{"formula": "Mn-Au-Al compound MnAuAl", "sg": "P63/mmc", "xc": "DFT (r2SCAN)", "absolute value of eQV_zz/h at the aluminum nucleus [MHz]": 10.9, "highest nuclear quadrupole resonance frequency of aluminum [MHz]": 3.28}
{"formula": "BaZn2(PO4)2", "sg": "R-3", "xc": "DFT (r2SCAN)", "absolute value of eQV_zz/h at the zinc nucleus [MHz]": 3.02, "highest nuclear quadrupole resonance frequency of zinc [MHz]": 0.906, "electric field gradient V_zz at P [×10²¹ V/m²]": -2.75, "asymmetry parameter η of the P EFG tensor": 0.00}